Simulation summary

We ran r2SCAN+rVV10 on Ta2Nb2O5F10 (space group Imm2) and found that its net moment is 0.00 μB per formula unit. We ran optB88-vdW on NbCo (space group P-6m2) (remark: another spin order may be lower) and found that its magnetic moment per formula unit is 0.50 μB. When Cu3Co3Te2O12 (space group I2_13) is calculated with r2SCAN+U, the total magnetic moment per formula unit is 3.0 μB. When AgNi2Cl6 (space group C2/m) is calculated with r2SCAN (remark: the magnetic order is undecided), the total magnetic moment is 0.00 μB per formula unit. We ran r2SCAN+rVV10 on CsSc16Hf12B6S24 (space group P-6m2) and found that its total magnetic moment is 0.00 μB per formula unit. When Na2NiFe2O5 (space group R3m) is calculated with r2SCAN+U (remark: the magnetic order is undecided), the magnetic moment is 2.0 μB per formula unit. When Ag3CrI2F6 (space group C2/m) is calculated with r2SCAN+U, the net magnetic moment is 0.00 μB/formula unit. We ran r2SCAN+U on Na2TiCl4 (space group Pbam) and found that its magnetic moment is 0.00 μB/formula unit. When CoPd2 (space group C2/m) is calculated with HSE06, the total spin moment is 2.82 μB per formula unit. When GeSi (space group R-3m) is calculated with r2SCAN, the net magnetic moment per formula unit is 0.00 μB. We ran r2SCAN on SrRuFeO6 (space group P-31m) (remark: not the ground state; doubtful) and found that its net magnetic moment is 2.88 μB/formula unit. We ran PBE on KCuZnTe2 (space group Cccm) and found that its total spin moment is 0.00 μB/formula unit. When Cs4Li3F7 (space group C2/c) is calculated with r2SCAN, the magnetic moment is 0.00 μB/formula unit. We ran LAK on TiCu2Al (space group P4/mmm) (remark: another spin order may be lower) and found that its total spin moment is 0.94 μB per formula unit. When IrRh3Ni12 (space group Imm2) is calculated with r2SCAN (remark: another spin order may be lower), the net moment per formula unit is 13.98 μB. When TbAl2Ge2 (space group P-3m1) is calculated with r2SCAN (remark: 4f moments left out), the magnetic moment is 0.00 μB/formula unit.